First-principles data

GdTmCl6 (space group C2) was studied in r2SCAN+rVV10, where its electron density of states mass equals 31 m_e, its effective density of conduction states at 300 K equals 4.3e+21 per cm³, its distance to the next conduction band of its spin equals 0.04 eV, its distance to the conduction bottom of the other spin equals 0.79 eV, its hole mass equals 1.8 m_e and its hole mass within layers equals 4.2 m_e.
Within r2SCAN+rVV10, PrLa3K4S8 (space group R-3m) is found to have an electron density of states mass of 0.99 m_e, an effective density of conduction states at 300 K of 2.5e+19 per cm³, a distance to the next conduction band of 0.02 eV, a hole mass of 1.5 m_e, a hole density of states mass of 2.5 m_e and an effective density of valence states at 300 K of 1e+20 per cm³.
LiNaSbCl6 (space group P-31c) was studied in r2SCAN+rVV10, where its electron density of states mass equals 0.98 m_e, its effective density of conduction states at 300 K equals 2.5e+19 per cm³, its distance to the next conduction band of its spin equals 0.04 eV, its distance to the conduction bottom of the other spin equals 3.68 eV, its hole mass equals 17 m_e and its hole density of states mass equals 17 m_e.
Within DFT (r2SCAN), Tl2Cr2US6 (space group C2/m) is found to have an electron density of states mass of 1.7 m_e, an effective density of conduction states at 300 K of 5.7e+19 per cm³, a distance to the next conduction band of its spin of 0.07 eV, a hole mass of 4.3 m_e, a hole density of states mass of 4.4 m_e and an effective density of valence states at 300 K of 2.3e+20 per cm³.
Within r2SCAN+rVV10, Tl2Ca3F8 (space group C2/m) is found to have an electron density of states mass of 2.2 m_e, an effective density of conduction states at 300 K of 8.2e+19 per cm³, a distance to the next conduction band of 0.14 eV, a hole mass of 3.7 m_e, a hole density of states mass of 4.9 m_e and an effective density of valence states at 300 K of 2.7e+20 per cm³.
Within DFT (r2SCAN), PtAc2RaO5 (space group P4/mbm) is found to have an electron density of states mass of 1.2 m_e, an effective density of conduction states at 300 K of 3.3e+19 per cm³, a distance to the next conduction band of 0.00 eV, a hole mass of 2.7 m_e, a hole density of states mass of 3.3 m_e and an effective density of valence states at 300 K of 1.5e+20 per cm³.
Within DFT (r2SCAN), NbGdRa2O6 (space group Fm-3m) is found to have an electron density of states mass of 1.8 m_e, an effective density of conduction states at 300 K of 6.2e+19 per cm³, a distance to the next conduction band of its spin of 0.00 eV, a distance to the conduction bottom of the other spin of 0.15 eV, a hole mass of 1.4 m_e and a hole density of states mass of 3.4 m_e.
Within r2SCAN+U+rVV10, RbMnRhCl6 (space group P312) is found to have an electron density of states mass of 13 m_e, an effective density of conduction states at 300 K of 1.2e+21 per cm³, a distance to the next conduction band of its spin of 0.01 eV, a distance to the conduction bottom of the other spin of 0.00 eV, a hole mass of 13 m_e and a hole density of states mass of 10 m_e.
C18H15Cl3PSb (space group P-1) was studied in r2SCAN+rVV10, where its electron density of states mass equals 3.8 m_e, its effective density of conduction states at 300 K equals 1.8e+20 per cm³, its distance to the next conduction band equals 0.06 eV, its hole mass equals 4.1 m_e, its hole density of states mass equals 4.7 m_e and its effective density of valence states at 300 K equals 2.6e+20 per cm³.
Within DFT (r2SCAN), CuCaO2 (space group Cmmm) is found to have an electron density of states mass of 8.7 m_e, an effective density of conduction states at 300 K of 6.5e+20 per cm³, a distance to the next conduction band of its spin of 0.04 eV, a hole mass of 1.2 m_e, a hole density of states mass of 4.5 m_e and an effective density of valence states at 300 K of 2.4e+20 per cm³.
Within DFT (r2SCAN), NbEu3O7 (space group P-1) is found to have an electron density of states mass of 16 m_e, an effective density of conduction states at 300 K of 1.6e+21 per cm³, a distance to the next conduction band of its spin of 0.00 eV, a distance to the conduction bottom of the other spin of 2.22 eV, a hole mass of 11 m_e and a hole density of states mass of 7.3 m_e.
Within DFT (r2SCAN), Ba3ZnPu2O9 (space group P-3m1) is found to have an electron density of states mass of 25 m_e, an effective density of conduction states at 300 K of 3.1e+21 per cm³, a distance to the next conduction band of its spin of 0.00 eV, a hole mass of 11 m_e, a hole density of states mass of 12 m_e and an effective density of valence states at 300 K of 9.9e+20 per cm³.
Within DFT (r2SCAN), KCu2(SO4)2(OH)·H2O (space group Cm) is found to have an electron density of states mass of 24 m_e, an effective density of conduction states at 300 K of 2.9e+21 per cm³, a distance to the next conduction band of its spin of 3.47 eV, a hole mass of 8.1 m_e, a hole density of states mass of 7.8 m_e and an effective density of valence states at 300 K of 5.5e+20 per cm³.
La5InS8 (space group I-4) was studied in DFT (r2SCAN), where its electron density of states mass equals 0.94 m_e, its effective density of conduction states at 300 K equals 2.3e+19 per cm³, its distance to the next conduction band equals 0.24 eV, its hole mass equals 0.90 m_e, its hole density of states mass equals 1.4 m_e and its effective density of valence states at 300 K equals 4.1e+19 per cm³.
KRhS2O8 (space group C2/m) was studied in DFT (r2SCAN), where its electron density of states mass equals 7.8 m_e, its effective density of conduction states at 300 K equals 5.4e+20 per cm³, its distance to the next conduction band equals 0.40 eV, its hole mass equals 3.7 m_e, its hole density of states mass equals 11 m_e and its effective density of valence states at 300 K equals 9.4e+20 per cm³.
Within r2SCAN+U+rVV10, K2TlMnCl8 (space group P-1) is found to have an electron density of states mass of 3.7 m_e, an effective density of conduction states at 300 K of 1.8e+20 per cm³, a distance to the next conduction band of its spin of 1.20 eV, a distance to the conduction bottom of the other spin of 1.08 eV, a hole mass of 4.6 m_e and a hole density of states mass of 5.0 m_e.
Within r2SCAN+rVV10, TbHICl (space group R3m) is found to have an electron density of states mass of 5.2 m_e, an effective density of conduction states at 300 K of 3e+20 per cm³, a distance to the next conduction band of 0.26 eV, a hole mass of 1.7 m_e, a hole density of states mass of 3.9 m_e and an effective density of valence states at 300 K of 1.9e+20 per cm³.
Na3Rb2IO6 (space group C2/m) was studied in DFT (r2SCAN), where its electron density of states mass equals 0.49 m_e, its effective density of conduction states at 300 K equals 8.7e+18 per cm³, its distance to the next conduction band equals 2.98 eV, its hole mass equals 9.8 m_e, its hole density of states mass equals 13 m_e and its effective density of valence states at 300 K equals 1.1e+21 per cm³.
U2Rb3O5F2 (space group Cmcm) was studied in r2SCAN+U, where its electron density of states mass equals 3.1 m_e, its effective density of conduction states at 300 K equals 1.4e+20 per cm³, its distance to the next conduction band of its spin equals 0.05 eV, its distance to the conduction bottom of the other spin equals 0.15 eV, its hole mass equals 13 m_e and its hole density of states mass equals 7.2 m_e.
Within r2SCAN+rVV10, C3H5N5 (space group P21/c) is found to have an electron density of states mass of 10 m_e, an effective density of conduction states at 300 K of 8.2e+20 per cm³, a distance to the next conduction band of 0.00 eV, a hole mass of 11 m_e, a hole density of states mass of 13 m_e and an effective density of valence states at 300 K of 1.2e+21 per cm³.
ScCa2NaTe4 (space group P2/m) was studied in r2SCAN+rVV10, where its electron density of states mass equals 0.95 m_e, its effective density of conduction states at 300 K equals 2.3e+19 per cm³, its distance to the next conduction band equals 0.89 eV, its hole mass equals 0.50 m_e, its hole density of states mass equals 0.58 m_e and its effective density of valence states at 300 K equals 1.1e+19 per cm³.
MoNa2F6 (space group P42/mnm) was studied in r2SCAN+U, where its electron density of states mass equals 14 m_e, its effective density of conduction states at 300 K equals 1.3e+21 per cm³, its distance to the next conduction band of its spin equals 0.00 eV, its distance to the conduction bottom of the other spin equals 1.15 eV, its hole mass equals 49 m_e and its hole density of states mass equals 14 m_e.
CrSrF5 (space group C2/c) was studied in r2SCAN+U, where its electron density of states mass equals 7.2 m_e, its effective density of conduction states at 300 K equals 4.9e+20 per cm³, its distance to the next conduction band of its spin equals 0.91 eV, its hole mass equals 30 m_e, its hole density of states mass equals 20 m_e and its effective density of valence states at 300 K equals 2.2e+21 per cm³.
LiVO(PO4)·2H2O (space group Cmce) was studied in r2SCAN+U, where its electron density of states mass equals 5.9 m_e, its effective density of conduction states at 300 K equals 3.6e+20 per cm³, its distance to the next conduction band of its spin equals 0.00 eV, its distance to the conduction bottom of the other spin equals 0.73 eV, its hole mass equals 4.8 m_e and its hole density of states mass equals 4.4 m_e.